First-principles data

Calculations on rhombohedral Cu2MgCr4S8 (copper magnesium chromium sulfide) (R-3m, No. 166) with DFT (r2SCAN) yield a stiffness coefficient c11 of 167 GPa, a stiffness coefficient c12 of 56.5 GPa, a stiffness coefficient c13 of 54.7 GPa, a stiffness coefficient c33 of 212 GPa, a stiffness coefficient c44 of 47.5 GPa and a stiffness coefficient c14 of 0.3 GPa.
With DFT (r2SCAN), we obtain for orthorhombic Y3Ni2Ge3 (yttrium nickel germanide) (Cmcm, No. 63) a stiffness coefficient c11 of 209 GPa, a stiffness coefficient c12 of 63.4 GPa, a stiffness coefficient c13 of 63.5 GPa, a stiffness coefficient c22 of 170 GPa, a stiffness coefficient c23 of 49.9 GPa and a stiffness coefficient c33 of 191 GPa.
Calculations on Y6C3SeS2 (C2/m) with DFT (r2SCAN) yield a stiffness coefficient c11 of 222 GPa, a stiffness coefficient c12 of 44.0 GPa, a stiffness coefficient c13 of 53.8 GPa, a stiffness coefficient c22 of 212 GPa, a stiffness coefficient c23 of 69.1 GPa and a stiffness coefficient c33 of 199 GPa.
Calculations on tetragonal intermetallic BaCuIn3 (I4mm, No. 107) with DFT (r2SCAN) yield a stiffness coefficient c11 of 89.8 GPa, a stiffness coefficient c12 of 16.4 GPa, a stiffness coefficient c13 of 39.5 GPa, a stiffness coefficient c33 of 74.7 GPa, a stiffness coefficient c44 of 34.5 GPa and a stiffness coefficient c66 of 27.2 GPa.
With DFT (r2SCAN), we obtain for MoRu (Cmmm) a stiffness coefficient c11 of 445 GPa, a stiffness coefficient c12 of 264 GPa, a stiffness coefficient c13 of 212 GPa, a stiffness coefficient c22 of 409 GPa, a stiffness coefficient c23 of 201 GPa and a stiffness coefficient c33 of 442 GPa.
Calculations on hexagonal intermetallic YSc5Al3 (P63/mcm, No. 193) with DFT (r2SCAN) yield a stiffness coefficient c11 of 141 GPa, a stiffness coefficient c12 of 54.6 GPa, a stiffness coefficient c13 of 26.3 GPa, a stiffness coefficient c33 of 128 GPa and a stiffness coefficient c44 of 52.1 GPa.
Calculations on orthorhombic intermetallic Ni3Cu3Ga2 (Pmmm, No. 47) with DFT (r2SCAN) yield a stiffness coefficient c11 of 245 GPa, a stiffness coefficient c12 of 139 GPa, a stiffness coefficient c13 of 156 GPa, a stiffness coefficient c22 of 244 GPa, a stiffness coefficient c23 of 149 GPa and a stiffness coefficient c33 of 233 GPa.
Calculations on cubic Pd3TlH (palladium thallium hydride) (Pm-3m, No. 221) with DFT (r2SCAN) yield a stiffness coefficient c11 of 195 GPa, a stiffness coefficient c12 of 129 GPa and a stiffness coefficient c44 of 67.8 GPa.
With DFT (r2SCAN), we obtain for LaCu2Al10 (Fmmm) a stiffness coefficient c44 of 55.1 GPa, a stiffness coefficient c55 of 36.9 GPa and a stiffness coefficient c66 of 52.2 GPa.
With DFT (r2SCAN), we obtain for orthorhombic intermetallic Y3Zn9In2 (Immm, No. 71) a stiffness coefficient c11 of 148 GPa, a stiffness coefficient c12 of 68.9 GPa, a stiffness coefficient c13 of 30.1 GPa, a stiffness coefficient c22 of 96.0 GPa, a stiffness coefficient c23 of 60.2 GPa and a stiffness coefficient c33 of 154 GPa.
With DFT (r2SCAN), we obtain for Y2PtGa3 (Cm) a stiffness coefficient c46 of 9.8 GPa.
Calculations on monoclinic Be2Sn2As3P (C2, No. 5) with DFT (r2SCAN) yield a stiffness coefficient c44 of 61.0 GPa, a stiffness coefficient c55 of 44.3 GPa, a stiffness coefficient c66 of 60.2 GPa, a stiffness coefficient c15 of -11.4 GPa, a stiffness coefficient c25 of -1.2 GPa and a stiffness coefficient c35 of 11.3 GPa.
With DFT (r2SCAN), we obtain for orthorhombic Nb2VB4 (niobium vanadium boride) (Immm, No. 71) a stiffness coefficient c11 of 591 GPa, a stiffness coefficient c12 of 145 GPa, a stiffness coefficient c13 of 127 GPa, a stiffness coefficient c22 of 478 GPa, a stiffness coefficient c23 of 166 GPa and a stiffness coefficient c33 of 561 GPa.
Calculations on orthorhombic BPSe4 (I222, No. 23) with r²SCAN+rVV10 (remark: elastically unstable) yield a stiffness coefficient c11 of 144 GPa, a stiffness coefficient c12 of -1.2 GPa, a stiffness coefficient c13 of 5.3 GPa, a stiffness coefficient c22 of 17.8 GPa, a stiffness coefficient c23 of 10.9 GPa and a stiffness coefficient c33 of 17.4 GPa.
With DFT (r2SCAN), we obtain for monoclinic intermetallic La2Ru2Zn3 (C2/m, No. 12) a stiffness coefficient c44 of 61.5 GPa, a stiffness coefficient c55 of 43.4 GPa, a stiffness coefficient c66 of 28.0 GPa, a stiffness coefficient c15 of -0.6 GPa, a stiffness coefficient c25 of 6.5 GPa and a stiffness coefficient c35 of 14.6 GPa.
With r²SCAN+U, we obtain for rhombohedral CrVMo2O6 (chromium vanadium molybdenum oxide) (R3, No. 146) a stiffness coefficient c11 of 304 GPa, a stiffness coefficient c12 of 153 GPa, a stiffness coefficient c13 of 170 GPa, a stiffness coefficient c33 of 290 GPa, a stiffness coefficient c44 of 110 GPa and a stiffness coefficient c14 of -11.4 GPa.